calcium tin fluoride CaSnF₆ [Fm3̄m]
functional: r2SCAN
remark: has imaginary modes
static dielectric constant: 4.5

yttrium tin selenide Y₂SnSe [R3̄m]
functional: r2SCAN+rVV10
permittivity at 633 nm (ε1): 6.3
permittivity at 633 nm (ε2): 13